Calculated properties

compound; space group; method; valence spin splitting [meV]; conduction spin splitting [meV]
VOF3; Cm; r²SCAN + SOC; 1; 1